Calculated properties

With r2SCAN, we obtain for orthorhombic ErLaS$_{3}$ (Pnma, orthorhombic) a NN Er–S separation of 2.61 angstrom and a NN La–S separation of 2.87 angstrom. With r2SCAN, we obtain for tetragonal PtNbTi$_{2}$ (P4$_{2}$/mmc, tetragonal) a NN Ti–Ti separation of 2.52 angstrom, a NN Nb–Nb separation of 2.54 angstrom and a NN Ti–Pt separation of 2.84 angstrom. With r2SCAN+U+rVV10, we obtain for monoclinic VInCl$_{4}$ (C2/c, monoclinic) a NN V–Cl separation of 2.34 angstrom and a NN In–Cl separation of 3.01 angstrom. With r2SCAN, we obtain for tetragonal MgLaGe$_{2}$ (I4$_{1}$/amd, tetragonal) a NN Ge–Ge separation of 2.43 angstrom, a NN Mg–Ge separation of 2.80 angstrom and a NN La–Ge separation of 3.25 angstrom. With r2SCAN, we obtain for Rb2KF6 (Pm) a NN F–F separation of 1.96 angstrom, a NN K–F separation of 2.72 angstrom and a NN Rb–F separation of 2.83 angstrom. With r2SCAN, we obtain for Mg2TaPt3 (P4/mmm) a NN Mg–Pt separation of 2.72 angstrom and a NN Ta–Pt separation of 2.80 angstrom. Calculations on calcite-type VBO$_{3}$ with r2SCAN+U yield a NN B–O separation of 1.38 angstrom and a NN V–O separation of 2.03 angstrom. Calculations on 3R-MoTe2 (R3m) with r2SCAN+rVV10 yield a NN Mo–Te separation of 2.72 angstrom. Calculations on Cu2MgSiSe4 (I-42m) with r2SCAN yield a NN Si–Se separation of 2.30 angstrom, a NN Cu–Se separation of 2.41 angstrom and a NN Mg–Se separation of 2.59 angstrom. Calculations on orthorhombic InCoMg$_{4}$ (Immm, orthorhombic) with r2SCAN yield a NN Co–Co separation of 2.37 angstrom, a NN Mg–Co separation of 2.53 angstrom and a NN Mg–In separation of 2.94 angstrom. Calculations on tetragonal Pd$_{4}$SrAs$_{3}$ (P4/mmm, tetragonal) with r2SCAN yield a NN Pd–As separation of 2.53 angstrom and a NN Sr–As separation of 3.31 angstrom. Calculations on C12H18N2O4 (P21) with r2SCAN+rVV10 yield a NN C–H separation of 1.08 angstrom, a NN C–O separation of 1.21 angstrom, a NN C–N separation of 1.39 angstrom and a NN N–N separation of 1.40 angstrom.